compound  symmetry  method  result
Al2InN3  #36  MACE-MPA-0 (machine-learned potential)  volume of the unit cell (Z = 4) 290.7 Å³
H4S3Br2  C2  rev-vdW-DF2  volume of the unit cell 360.0 Å³; number of atoms in the cell 18; volume per atom 20.00 Å³
YNi2Ga4  #139  HSE  volume of the unit cell (14 atoms) 214.1 Å³
TiWO5  #107  GGA-PBEsol  volume of the unit cell 243.9 Å³; number of atoms in the cell 14
Zn4S3Te  #156  r²SCAN  volume of the unit cell 173.5 Å³; number of formula units Z 1
CaPa2N4  #62  r²SCAN  volume of the unit cell 418.9 Å³; number of formula units Z 4; volume per atom 14.96 Å³
Be13Si3B6C2  #1  r²SCAN  volume of the unit cell (24 atoms) 194.9 Å³
vacancy-ordered double perovskite Cs2TeI6  -  SevenNet-0 (machine-learned potential)  volume of the unit cell (36 atoms) 1761 Å³
TlLiCu2Br4  #23  GGA-PBEsol  volume of the unit cell (16 atoms) 426.1 Å³
ReWS3Se  #156  rVV10  volume of the unit cell 231.9 Å³; number of atoms in the cell 12
(NH4)2(Br3)Br  #111  r²SCAN+rVV10  volume of the unit cell 212.9 Å³; number of atoms in the cell 14
Si2H2Se3  P61  r²SCAN  volume of the unit cell 1029 Å³; number of formula units Z 6